DFT results

crystal  symmetry  functional  mean Bader charge (K) [e]  mean Bader charge (Tl) [e]
K8Tl11  R-3c  r2SCAN  0.73  -0.53